cubic Rh3Pa3Sb4 (space group I-43d, no. 220), small electron polaron
functional: r2SCAN
remark: no self-trapped carrier was found
stabilisation energy of the self-trapped state: 0.00 eV

monoclinic Ho3TbS6 (space group P21/m, no. 11), self-trapped hole (STH)
functional: r2SCAN
remark: no self-trapped carrier was found
stabilisation energy of the self-trapped state: 0.00 eV

Cd2BeO3 (space group Cmc21), self-trapped electron
functional: r2SCAN
remark: no self-trapped carrier was found
stabilisation energy of the self-trapped state: 0.00 eV

monoclinic MgZn2As2O8 (space group P21/c, no. 14), small electron polaron
functional: r2SCAN
stabilisation energy of the self-trapped state: 0.05 eV
trap level below the conduction band edge: 2.26 eV
lattice deformation energy: 2.21 eV

monoclinic ordered SiSe1.5S0.5 (space group Cm, no. 8), self-trapped hole (STH)
functional: r2SCAN+rVV10
remark: no self-trapped carrier was found
stabilisation energy of the self-trapped state: 0.00 eV

BeZnSn2As4 (space group I-4), self-trapped electron
functional: r2SCAN
remark: no self-trapped carrier was found
stabilisation energy of the self-trapped state: 0.00 eV

Na14Mg2Te9 (space group P-3), self-trapped hole
functional: r2SCAN+rVV10
stabilisation energy of the self-trapped state: 0.22 eV
energy level above the valence band maximum: 0.79 eV
lattice deformation energy: 0.57 eV

Mg5SeS4 (space group I4/mmm), self-trapped electron
functional: r2SCAN
remark: no self-trapped carrier was found
stabilisation energy of the self-trapped state: 0.00 eV